Compound; Space group; Functional; Result
BaWFeP2; I-4m2; vdW-DF2; cell volume (Z = 2) 214.8 Å³
IrNi5Zn4; P4/mmm, #123; r²SCAN; cell volume (Z = 1) 117.4 Å³
RbC; P-62m, #189; AM05; cell volume (Z = 6) 331.8 Å³
LiRh2Si2; P4/mbm, #127; r²SCAN; cell volume (Z = 2) 133.7 Å³